Computed values

RbLiInBr3 (P21/m)
functional: r2SCAN+rVV10
unit cell volume: 424.0 Å³
number of atoms in the cell: 12

B2 nickel monoaluminide
functional: MACE-MPA-0 (machine-learned potential)
unit cell volume: 24.00 Å³
number of atoms in the cell: 2